First-principles data

InGaAs$_{2}$ (P3m1, No. 156), keeping the InGaP$_{2}$ lattice by optB88-vdW (remark: without LO-TO splitting) => highest Γ-point phonon frequency 274 cm⁻¹